We ran HSE06 hybrid DFT on Mg on In's site in bixbyite In2O3 [Ia-3] (remark: the host may rearrange around Mg_In(+1)) and found that its donor level (0/+) above E<sub>v</sub> is 0.36 eV and its donor level (0/+) below E<sub>c</sub> is 2.25 eV.
We ran r2SCAN meta-GGA on Ba5Nb2O10 [Cmc21] and found that its largest purely electronic Pockels coefficient r<sub>el</sub> is 0.47 pm/V.
We ran r2SCAN meta-GGA on MgNiIn2 [Cmcm] and found that its real part ε<sub>1</sub> of the complex permittivity for 633 nm light is 1.9 and its ε″(633 nm) is 23.
When Mo<sub>2</sub>O<sub>13</sub>P<sub>3</sub> [P-1] is calculated with r²SCAN+U, the avg. Bader charge (Mo) is 2.85 e, the avg. Bader charge (P) is 3.90 e and the avg. Bader charge (O) is -1.34 e.
When interstitial oxygen in orthorhombic scandium tungstate is calculated with r²SCAN with HSE06 band edges (remark: further charges may be stable), the unpaired electron number in the q = +1 state is 1, the unpaired electron number in the q = 0 state is 0.00 and the unpaired electron number in the q = -2 state is 0.00.
When HgAg<sub>2</sub>Rb<sub>3</sub>F<sub>9</sub> [P-3m1] is calculated with r2SCAN meta-GGA, the Ag 4d projected DOS at the Fermi level (states/eV per Ag atom) is 0.35, the Hg 5d projected DOS at the Fermi level (states/eV per Hg atom) is 0.057 and the F 2p projected DOS at the Fermi level (states/eV per F atom) is 0.064.
When Zr<sub>2</sub>Pr<sub>2</sub>O<sub>5</sub>S<sub>2</sub> [I4/mmm] (at a pressure of 7.5 GPa) is calculated with HSE06 hybrid DFT, the largest atomic spin magnetic moment is 1.900 Bohr magnetons.
When a substitutional titanium impurity at the niobium site in rubidium niobate [P4mm] is calculated with HSE06 hybrid DFT (remark: further charges may be stable), the donor level (0/+) above E<sub>v</sub> is 0.01 eV, the donor level (0/+) below E<sub>c</sub> is 3.05 eV, the acceptor level (-/0) above E<sub>v</sub> is 0.47 eV and the acceptor level (-/0) below E<sub>c</sub> is 2.59 eV.
When Fe5Sn [C2/m] is calculated with r2SCAN meta-GGA, the saturation magnetization is 1.92 T and the spin polarization at E<sub>F</sub> is -28 %.
We ran r²SCAN+rVV10 on C<sub>15</sub>H<sub>16</sub>N<sub>4</sub>O<sub>2</sub> [Cc] and found that its energy above the convex hull is 177 meV atom⁻¹, its atomization energy per atom is 4.97 eV atom⁻¹ and its theoretical density is 1.34 g cm⁻³.
When the complex formed by the lithium interstitial and a substitutional zinc impurity at the gallium site in gallium monoarsenide is calculated with HSE06 hybrid DFT, the E<sub>b</sub> (Fermi level at the valence band maximum, > 0 is attractive) is 0.37 eV, the E<sub>b</sub> (Fermi level in the middle of the gap, > 0 is attractive) is 0.37 eV, the E<sub>b</sub> (Fermi level at the conduction band minimum, > 0 is attractive) is 0.37 eV and the E<sub>b</sub> (neutral defects, > 0 is attractive) is 1.71 eV.
When Au<sub>2</sub>SbTe [R3m] is calculated with r2SCAN meta-GGA, the Te 5s PDOS per atom integrated over occupied states is 1.9, the centre of gravity of the occupied Te 5s states with respect to the Fermi energy is -11.56 eV, the Te 5p PDOS per atom integrated over occupied states is 4.3 and the centre of gravity of the occupied Te 5p states with respect to the Fermi energy is -3.28 eV.
We ran r2SCAN meta-GGA on FePd4Cu5 [P4/mmm] and found that its electronic DOS at the Fermi energy is 0.37 per eV per atom.
We ran DFT (PBEsol) on AgLuFr<sub>2</sub>Br<sub>6</sub> [Fm-3m] (uniaxial ε_[110] = +1.5%, ε<sub>⊥</sub> = 0) and found that its computed band gap is 2.71 eV.
We ran r²SCAN+rVV10 on a NiAl(110)/Hf<sub>5</sub>Te<sub>4</sub>(110) stack and found that its ideal work of separation (W<sub>sep</sub>) is 1.38 J/m², its shortest interfacial contact distance is 2.67 Å and its contact potential difference Φ(NiAl) − Φ(Hf<sub>5</sub>Te<sub>4</sub>) is 1.39 eV.
We ran HSE06 hybrid DFT on Ni<sub>4</sub>TiS<sub>4</sub> [I-42m] and found that its density of states N(E) averaged over approximately E<sub>F</sub> ± 0.2 eV is 0.522 states/eV per atom.
When PuNi5 [P6/mmm] is calculated with r2SCAN meta-GGA, the −Re(ε)/Im(ε) at a wavelength of 633 nm is 0.18, the solar absorptivity of the opaque material is 34 %, the visible transmittance T<sub>vis</sub> at a film thickness of 10 nm is 17 % and the width of the hyperbolic region is 0.00 eV.
When a neutral barium vacancy in six-layer hexagonal barium ruthenium trioxide (under Ba-rich growth conditions, lattice site 4f (1/3, 2/3, 0.09)) is calculated with r2SCAN meta-GGA, the formation enthalpy is 6.21 eV.
We ran r2SCAN meta-GGA on Co<sub>21</sub>Ge<sub>2</sub>B<sub>6</sub> [Fm-3m] (T = 300 K) and found that its Λ<sub>median</sub> of heat-carrying phonons is 50 nm, its median heat-carrier speed is 2.9 km s⁻¹ and its median heat-carrier lifetime is 12 ps.
We ran r²SCAN+U on FeCd<sub>2</sub>BiO<sub>6</sub> [P2<sub>1</sub>/c] and found that its energy above the convex hull is 15 meV atom⁻¹, its theoretical density is 8.02 g cm⁻³ and its formation energy with SOC is -1.280 eV atom⁻¹.
When AlLuCl<sub>6</sub> [C2] is calculated with rVV10, the electron effective mass is 0.80 m0.
We ran HSE06 hybrid DFT on Na<sub>2</sub>SrC<sub>2</sub>O<sub>6</sub> [R-3] and found that its computed band gap is 6.14 eV.
When urea phase I (CH<sub>4</sub>N<sub>2</sub>O) is calculated with DFT-LDA, the wavenumber of the lowest-lying optical phonon at the Brillouin zone centre (negative if imaginary) is 67.08 1/cm.
We ran r²SCAN with HSE06's shift on amorphous In95Sn5 oxide (remark: a learned potential made the glass) and found that its n (λ = 633 nm) is 2.162.